Computed values

| compound | space group | system | functional | remark | result |
|---|---|---|---|---|---|
| triclinic ScP3O9(11-1) | P-1 | - | DFT (r2SCAN) | - | E_surf 0.9 J m-2 |
| cubic Sn2Ca6ON | Fm-3m | - | DFT (r2SCAN) | - | principal EFG component Vzz at the Ca site -5.94 ×10²¹ V/m²; EFG asymmetry (Ca) 0.00; modulus of the calcium nuclear quadrupole coupling e²Qq/h 5.86 MHz; highest NQR transition frequency for Ca 1.25 MHz; principal EFG component Vzz at the Sn site 0.00 ×10²¹ V/m²; principal EFG component Vzz at the O site 0.00 ×10²¹ V/m² |
| triclinic CuZr6O(010) | P-1 | top layer half a plane of O, then Zr | DFT (r2SCAN) | - | work function φ 3.4 eV |
| monoclinic IrInSe3 | C2/m | - | DFT (r2SCAN) | - | average Bader volume of In 21.3 Å^3; average Bader volume of Ir 17.8 Å^3; average Bader volume of Se 25.6 Å^3 |
| tetragonal MoVO5 | P4/n | inner-shell 2p electrons of V atoms, reference: vanadium, in space group 229 | DFT (r2SCAN) | - | initial-state component of the XPS chemical shift 1.26 eV |
| tetragonal Al2ZnTe4 | I-42m | neutral vacancy on the aluminum sublattice (VAl) | r²SCAN+rVV10 | - | ΔM_tot per vacancy 1 Bohr magnetons |
| cubic TlHgRbTe | F-43m | - | r²SCAN+rVV10 | - | convex hull distance ΔE_hull 51 meV atom⁻¹; cohesive energy (E_coh) 2.15 eV per atom; density 7.42 g/cm3; spin-orbit-corrected formation energy per atom -0.506 eV per atom |
| BaNdAl3O7 | Cmm2 | - | r²SCAN, at 300 K with vibrations | - | mean atomic volume at room temperature (r²SCAN, lattice vibrations included) 14.11 Å3/atom |
| rhombohedral ScY3O6 | R-3 | at 300 K | DFT (r2SCAN) | - | third- to second-order force ratio F3/F2 in percent at classical thermal displacements 14; percent 4-phonon contribution to τ⁻¹ of heat-carrying phonons 2; wave-like tunneling share of κL in percent 4 |
| trigonal SnLiSbCl6 | P312 | 119Sn Mössbauer resonance | r²SCAN+rVV10 | - | δ(Sn) relative to CaSnO3 or SnO2 4.35 mm/s; Sn Mössbauer ΔEQ -0.01 mm/s; principal EFG component Vzz at the Sn site 0.081 ×10²¹ V/m²; EFG asymmetry (Sn) 0.00 |
| tetragonal GaSc | P4/mmm | - | DFT (r2SCAN) | - | formation enthalpy -0.6 eV per atom |
| monoclinic SrSeF6 | C2/m | - | PET-MAD-S 1.6 (machine-learned potential) | doubtful: it relaxed to a cell whose proportions differ from the given one's by over 8% | formation enthalpy -2.6 eV per atom |
| amorphous Si77La16Ti7 oxynitride with 20% N | - | - | a learned potential | - | density 3.211 g/cm3; total atom concentration 71.335 atoms/nm³; average cation coordination 4.506 |
| defect chalcopyrite CdGa2Se4 | I-4 | - | r²SCAN and r²SCAN+rVV10 | signs depend on the cell's orientation | electronic part of the linear electro-optic coefficient r41 3.07 pm/V; electronic part of the linear electro-optic coefficient r63 3.09 pm/V; electronic part of the linear electro-optic coefficient r13 0.66 pm/V; electronic part of the linear electro-optic coefficient r51 0.65 pm/V |
| monoclinic Er2BaSi3O10 | P2_1/m | - | hybrid DFT (HSE06) | 4f levels left out | calculated smallest direct band-gap energy Eg,dir 6.64 eV |
| CaIrInGa | C2/m | - | DFT (r2SCAN) | - | plasma energy 4.37 eV; √⟨v_F²⟩ 5.66 ×10⁵ m/s; ρ0 × λ 15.4 ×10⁻¹⁶ Ω m²; lowest Drude plasma frequency 2.80 eV; largest principal plasma frequency 5.24 eV; figure of merit ρλ along the optimal transport axis 10.8 ×10⁻¹⁶ Ω m² |